{"compound": "FeMnV4W2", "space_group": "Pmm2", "method": "rVV10", "magnetic moment per formula unit [μB]": 0.09}